orthorhombic CaI₃Tl (space group Pnma) / r2SCAN+rVV10 / magnetic moment per formula unit: 0.00 μB